Simulation summary

compound & space group & functional & result \\
\hline
SnTeSe$_{4}$ & C2/m, No. 12 & rVV10 & volume of the conventional unit cell 331.8 Å³; number of formula units Z 2 \\
In$_{2}$Al$_{5}$As$_{4}$P$_{3}$ & R3m, No. 160 & GFN1-xTB (tight binding) & volume of the conventional unit cell (hexagonal axes) 956.2 Å³; number of atoms in the cell 42 \\
stannite-type CuMn$_{2}$InSe$_{4}$ & - & r²SCAN+rVV10 & volume of the conventional unit cell (Z = 2) 388.8 Å³ \\
BiInTeO$_{6}$ & P$\bar{3}$1c, No. 163 & r2SCAN meta-GGA & volume of the conventional unit cell (18 atoms) 248.0 Å³ \\
BaSrCdBr6 & Imm2 & r²SCAN+SOC & volume of the conventional unit cell 604.8 Å³; number of atoms in the cell 18 \\
Hf$_{3}$Co$_{2}$RhAl$_{3}$ & P$\bar{6}$2m, No. 189 & r2SCAN meta-GGA & volume of the conventional unit cell (9 atoms) 143.0 Å³ \\
CsRbH$_{2}$I$_{4}$ & I422, No. 97 & MS0 & volume of the conventional unit cell (16 atoms) 667.9 Å³ \\
SrYb$_{3}$F$_{8}$ & Pm$\bar{3}$m, No. 221 & HSE06 hybrid DFT & volume of the conventional unit cell (12 atoms) 182.2 Å³ \\
LuHfOsB$_{2}$ & P4/mbm, No. 127 & r2SCAN meta-GGA & volume of the conventional unit cell 268.8 Å³; number of formula units Z 4 \\
MgTaN$_{2}$ & R$\bar{3}$m, No. 166 & r2SCAN meta-GGA & volume of the conventional unit cell (hexagonal axes) 124.4 Å³; number of formula units Z 3 \\
K$_{2}$NiH$_{4}$ & I4/mmm, No. 139 & DFT-LDA & volume of the conventional unit cell (14 atoms) 164.7 Å³ \\
ordered Cd$_{0.6}$Hg$_{0.4}$Se & Imm2, No. 44 & SevenNet-0+D3(BJ) (machine-learned potential) & volume of the conventional unit cell 582.4 Å³; number of atoms in the cell 20; volume per atom 29.12 Å³ \\